Simulation summary

Crystal  Symmetry  Theory  Spin moment of Mn [μB]
Mn2ZnAs2  P-3m1  vdW-DF-cx  3.08